{"compound": "CoNbB3", "space_group": "Cmcm", "method": "r2SCAN", "elastic tensor component C11 [GPa]": 521, "elastic tensor component C12 [GPa]": 166, "elastic tensor component C13 [GPa]": 167, "elastic tensor component C22 [GPa]": 650, "elastic tensor component C23 [GPa]": 137, "elastic tensor component C33 [GPa]": 609}
{"compound": "PtC6N4H12Cl2", "space_group": "P-1", "method": "r2SCAN+rVV10", "elastic tensor component C24 [GPa]": -6.9, "elastic tensor component C25 [GPa]": -5.9, "elastic tensor component C26 [GPa]": 3.6, "elastic tensor component C34 [GPa]": -6.0, "elastic tensor component C35 [GPa]": -0.7, "elastic tensor component C36 [GPa]": 2.6}
{"compound": "Zn6RuMg2", "space_group": "C2/m", "method": "r2SCAN", "remark": "elastically unstable", "elastic tensor component C11 [GPa]": 137, "elastic tensor component C12 [GPa]": 53.2, "elastic tensor component C13 [GPa]": 59.0, "elastic tensor component C22 [GPa]": 132, "elastic tensor component C23 [GPa]": 50.4, "elastic tensor component C33 [GPa]": 158}
{"compound": "AcHF10B2", "space_group": "P21/m", "method": "r2SCAN", "elastic tensor component C44 [GPa]": 20.0, "elastic tensor component C55 [GPa]": 27.5, "elastic tensor component C66 [GPa]": 13.0, "elastic tensor component C15 [GPa]": -2.7, "elastic tensor component C25 [GPa]": 6.0, "elastic tensor component C35 [GPa]": 0.2}
{"compound": "Al4Sb3As", "space_group": "P-43m", "method": "r2SCAN+rVV10 and r2SCAN", "elastic tensor component C11 [GPa]": 93.3, "elastic tensor component C12 [GPa]": 45.4, "elastic tensor component C44 [GPa]": 44.4}
{"compound": "BaFeS2O8", "space_group": "P-1", "method": "r2SCAN+U", "elastic tensor component C44 [GPa]": 34.7, "elastic tensor component C55 [GPa]": 33.3, "elastic tensor component C66 [GPa]": 32.1, "elastic tensor component C14 [GPa]": -3.2, "elastic tensor component C15 [GPa]": -6.4, "elastic tensor component C16 [GPa]": 2.3}
{"compound": "KAuS", "space_group": "Cmcm", "method": "r2SCAN+rVV10", "elastic tensor component C11 [GPa]": 54.3, "elastic tensor component C12 [GPa]": 5.3, "elastic tensor component C13 [GPa]": 6.1, "elastic tensor component C22 [GPa]": 53.7, "elastic tensor component C23 [GPa]": 24.8, "elastic tensor component C33 [GPa]": 28.4}
{"compound": "BiCdSb", "space_group": "P1", "method": "r2SCAN+rVV10", "elastic tensor component C46 [GPa]": 1.1}
{"compound": "Ga2Rh4La3Si2", "space_group": "Immm", "method": "r2SCAN", "elastic tensor component C44 [GPa]": 40.0, "elastic tensor component C55 [GPa]": 38.9, "elastic tensor component C66 [GPa]": 56.1}
{"compound": "Rh5FeSc6", "space_group": "Immm", "method": "r2SCAN", "elastic tensor component C44 [GPa]": 57.5, "elastic tensor component C55 [GPa]": 83.8, "elastic tensor component C66 [GPa]": 56.9}
{"compound": "MnZn2S3", "space_group": "Cc", "method": "r2SCAN", "elastic tensor component C11 [GPa]": 118, "elastic tensor component C12 [GPa]": 54.9, "elastic tensor component C13 [GPa]": 45.4, "elastic tensor component C22 [GPa]": 118, "elastic tensor component C23 [GPa]": 45.3, "elastic tensor component C33 [GPa]": 123}
{"compound": "Cr2FeKO8", "space_group": "C2/m", "method": "r2SCAN+U", "elastic tensor component C44 [GPa]": 19.6, "elastic tensor component C55 [GPa]": 12.0, "elastic tensor component C66 [GPa]": 24.9, "elastic tensor component C15 [GPa]": -8.4, "elastic tensor component C25 [GPa]": -4.3, "elastic tensor component C35 [GPa]": -2.8}
{"compound": "RuNiAgF6", "space_group": "P-31c", "method": "r2SCAN+U", "elastic tensor component C11 [GPa]": 101, "elastic tensor component C12 [GPa]": 63.0, "elastic tensor component C13 [GPa]": 47.0, "elastic tensor component C33 [GPa]": 53.4, "elastic tensor component C44 [GPa]": 16.8, "elastic tensor component C15 [GPa]": 3.5}
{"compound": "CoAs2", "space_group": "P21/c", "method": "r2SCAN", "elastic tensor component C44 [GPa]": 99.2, "elastic tensor component C55 [GPa]": 83.2, "elastic tensor component C66 [GPa]": 125, "elastic tensor component C15 [GPa]": 16.4, "elastic tensor component C25 [GPa]": -8.1, "elastic tensor component C35 [GPa]": -46.5}
{"compound": "La3CuZn2", "space_group": "P4/mmm", "method": "r2SCAN", "elastic tensor component C11 [GPa]": 76.4, "elastic tensor component C12 [GPa]": 41.2, "elastic tensor component C13 [GPa]": 38.6, "elastic tensor component C33 [GPa]": 74.4, "elastic tensor component C44 [GPa]": 28.6, "elastic tensor component C66 [GPa]": 33.1}
{"compound": "ReK2OCl5", "space_group": "Pnma", "method": "r2SCAN+rVV10", "elastic tensor component C11 [GPa]": 34.2, "elastic tensor component C12 [GPa]": 14.4, "elastic tensor component C13 [GPa]": 8.7, "elastic tensor component C22 [GPa]": 36.1, "elastic tensor component C23 [GPa]": 14.4, "elastic tensor component C33 [GPa]": 32.2}